DFT results

1. MnSb2O6 (space group P321): r²SCAN+U volume of the unit cell 320.8 Å³, number of atoms in the cell 27